| compound | space group | theory | result |
|---|---|---|---|
| HgLi2S2Se2Si | No. 42 | hybrid DFT (HSE06) | cell volume V 712.5 Å³; number of atoms in the cell 32; volume per atom 22.27 Å³ |
| HfBBr | R3m | r²SCAN+rVV10 | cell volume V (hexagonal axes) 295.9 Å³; number of atoms in the cell 18 |
| AlCu2Ir | No. 216 | DFT (r2SCAN) | cell volume V 204.0 Å³; number of formula units Z 4; volume per atom 12.75 Å³ |
| Fe3Ni13 | P-6m2 | DFT (r2SCAN) | cell volume V 172.2 Å³; number of formula units Z 1 |
| HfIrO8Ru2 | No. 47 | MACE-MPA-0 (machine-learned potential) | cell volume V 138.4 Å³; number of formula units Z 1 |
| Be2F8KMg | No. 2 | DFT (r2SCAN) | cell volume V (Z = 1) 146.6 Å³; volume per atom 12.22 Å³ |
| YInN2 | Pnma | DFT (r2SCAN) | cell volume V 221.0 Å³; number of formula units Z 4; volume per atom 13.81 Å³ |
| Sc2CoGe2 | C2/m | DFT (PBE) | cell volume V (20 atoms) 343.4 Å³; volume per atom 17.17 Å³ |
| CInNbTi | No. 187 | DFT (PBE) | cell volume V (Z = 2) 123.9 Å³ |
| CNTi2 | No. 123 | DFT (PBEsol) | cell volume V 38.33 Å³; number of formula units Z 1 |
| DyNbO6Sr2 | No. 14 | DFT (r2SCAN) | cell volume V 281.8 Å³; number of atoms in the cell 20 |
| Ba2SrGe2 | C2/c | DFT (r2SCAN) | cell volume V (20 atoms) 745.0 Å³ |
| Ba2Bi2O5 | No. 14 | r²SCAN+rVV10 | cell volume V 329.4 Å³; number of atoms in the cell 18 |
| In2Ni4Sb2Ti3Zr | No. 5 | PET-OMat-S (machine-learned potential) | cell volume V 431.9 Å³; number of formula units Z 2; volume per atom 17.99 Å³ |
| ZrS2O6 | P-3m1 | SevenNet-l3i5+D3(BJ) (machine-learned potential) | cell volume V 140.9 Å³; number of formula units Z 1 |
| In2N2Sc3 | No. 166 | DFT (r2SCAN) | cell volume V (hexagonal axes, 21 atoms) 344.6 Å³ |
| Na2Se4SiZn | No. 82 | DFT (r2SCAN) | cell volume V 409.9 Å³; number of atoms in the cell 16 |
| CdI2-type hafnium(IV) sulfide | - | DFT-LDA | cell volume V 62.23 Å³; number of formula units Z 1 |
| Ag5O6Pb2 | No. 162 | DFT (PBE) | cell volume V 206.5 Å³; number of atoms in the cell 13 |
| LiSn | No. 141 | r²SCAN+rVV10 | cell volume V 166.7 Å³; number of formula units Z 4 |
| AgDyMgPd | No. 216 | DFT (r2SCAN) | cell volume V (16 atoms) 317.3 Å³ |
| Cr | Im-3m | DFT (r2SCAN) | cell volume V (2 atoms) 22.40 Å³ |
| RhOSe | R-3m | r²SCAN+rVV10 | cell volume V (hexagonal axes, Z = 6) 269.1 Å³ |
| C6N6RuZn2 | No. 162 | DFT (r2SCAN) | cell volume V 202.2 Å³; number of formula units Z 1; volume per atom 13.48 Å³ |
| DyNi4Si4Y | No. 123 | DFT (PBE) | cell volume V 149.3 Å³; number of formula units Z 1; volume per atom 14.93 Å³ |
| In2BiSb | P2/m | r²SCAN+rVV10 | cell volume V (8 atoms) 293.2 Å³ |
| AlO6TeY | No. 163 | r²SCAN+rVV10 | cell volume V (Z = 2) 211.7 Å³ |
| NaCl-type zirconium monoarsenide | - | r²SCAN+rVV10 | cell volume V 161.3 Å³; number of formula units Z 4; volume per atom 20.16 Å³ |
| Al2BiLiO6 | No. 146 | MACE-MPA-0+D3(BJ) (machine-learned potential) | cell volume V (hexagonal axes) 303.7 Å³; number of formula units Z 3; volume per atom 10.12 Å³ |
| ZnTiMoO6 | P21212 | r²SCANh | cell volume V (36 atoms) 387.7 Å³; volume per atom 10.77 Å³ |
| LaLi2ScTe4 | No. 10 | PET-MAD-S 1.6 (machine-learned potential) | cell volume V 229.8 Å³; number of formula units Z 1; volume per atom 28.73 Å³ |
| CuMg5O6 | No. 12 | r²SCAN+U+rVV10 | cell volume V (24 atoms) 222.5 Å³ |